Task: estimate the DFT (r2SCAN) result for Ba2Sr2Au (P4/mmm).
Answer: reflectance at 450 nm 50 %, reflectance at 550 nm 56 %, reflectance at 633 nm 63 % and reflectance at 650 nm 60 %

Q: What does DFT (r2SCAN) give for the (10-12) surface plane of Y4InN3 (P63/mmc)?
A: The work function Φ is 2.9 eV.

Task: estimate the DFT (r2SCAN) result for Ca3La2Sb3O14 (C2/m).
Answer: average volume per atom 14 Å^3/atom

Task: estimate the DFT (r2SCAN) result for La2AlGe2 (C2/c).
Answer: g(EF) 0.49 per eV per atom

Task: estimate the DFT (r2SCAN) result for Cu2AgAu2Al2 (C2/m).
Answer: absorptive part of the interband relative permittivity at 3 eV 11 and absorptive part of the interband relative permittivity at 5 eV 4.8

Task: estimate the DFT (r2SCAN) result for HfZrRu (I4mm).
Answer: ratio of absorption cross-section to particle volume for a small sphere suspended in water at wavelengths of 400 to 700 nm 9.7 μm²/μm³ and ratio of absorption cross-section to particle volume for a small sphere suspended in water at wavelengths of 700 to 1350 nm 5.8 μm²/μm³

Q: What does DFT (r2SCAN) give for the largely disordered BaW–amorphous ZrO2 interface, with 7 O/nm² at the interface (remark: a learned potential made the glass; this method failed its lab check)?
A: The EWF is 3.386 eV.

Q: What does r2SCAN+U give for Sr2NiPtO6 (P21/c)?
A: The plasma frequency is 0.99 eV, the Fermi-surface rms average of vF is 1.22 ×10⁵ m/s, the λ × ρ0 is 67.2 ×10⁻¹⁶ Ω m², the lowest free-carrier plasma energy is 0.89 eV, the largest principal plasma frequency is 1.05 eV and the ρ0λ along the best axis is 59.2 ×10⁻¹⁶ Ω m².